Computed values

We ran r²SCAN+rVV10 on C12H7Br2N (space group P21) and found that its carbon 2p occupation number per atom is 2.8, its centroid of the occupied C 2p PDOS (E_VBM = 0) is -5.17 eV, its hydrogen 1s occupation number per atom is 0.7, its centroid of the occupied H 1s PDOS (E_VBM = 0) is -6.55 eV, its nitrogen 2p occupation number per atom is 3.6 and its centroid of the occupied N 2p PDOS (E_VBM = 0) is -6.29 eV.

When SrCa₂CdF₈ (space group Pmmm) is calculated with r2SCAN meta-GGA, the cadmium 4d occupation number per atom is 10, the centroid of the occupied Cd 4d PDOS (E_VBM = 0) is -4.51 eV, the fluorine 2p occupation number per atom is 5.8 and the centroid of the occupied F 2p PDOS (E_VBM = 0) is -1.32 eV.

We ran r²SCAN+rVV10 on C5H12N2O3 (space group P2/c) and found that its nitrogen 2p occupation number per atom is 4.2 and its centroid of the occupied N 2p PDOS (E_VBM = 0) is -4.75 eV.

We ran r2SCAN meta-GGA on SrCaZrTiO6 (space group F-43m) and found that its zirconium 4d occupation number per atom is 1.9, its centroid of the occupied Zr 4d PDOS (E_VBM = 0) is -3.28 eV, its titanium 3d occupation number per atom is 1.9, its centroid of the occupied Ti 3d PDOS (E_VBM = 0) is -3.32 eV, its oxygen 2p occupation number per atom is 5.1 and its centroid of the occupied O 2p PDOS (E_VBM = 0) is -2.14 eV.

We ran r2SCAN meta-GGA on WSiO5 (space group C2/c) and found that its tungsten 5d occupation number per atom is 3.0, its centroid of the occupied W 5d PDOS (E_VBM = 0) is -4.50 eV, its silicon 3p occupation number per atom is 0.8, its centroid of the occupied Si 3p PDOS (E_VBM = 0) is -4.30 eV, its oxygen 2p occupation number per atom is 5.0 and its centroid of the occupied O 2p PDOS (E_VBM = 0) is -2.67 eV.

We ran r2SCAN meta-GGA on Er5(BO3)2F9 (space group C2/c) and found that its fluorine 2p occupation number per atom is 5.6 and its centroid of the occupied F 2p PDOS (E_VBM = 0) is -3.06 eV.

When Ca₂MgTeO₆ (space group C2/m) is calculated with r2SCAN meta-GGA, the tellurium 5s occupation number per atom is 0.6, the centroid of the occupied Te 5s PDOS (E_VBM = 0) is -8.95 eV, the tellurium 5p occupation number per atom is 1.2, the centroid of the occupied Te 5p PDOS (E_VBM = 0) is -5.10 eV, the oxygen 2p occupation number per atom is 5.2 and the centroid of the occupied O 2p PDOS (E_VBM = 0) is -2.01 eV.

We ran r2SCAN meta-GGA on Zr₆C₅ (space group P3₁12) and found that its zirconium 4d occupation number per atom is 2.8, its carbon 2p occupation number per atom is 3.3 and its band center ε_2p − EF of occupied C states is -2.84 eV.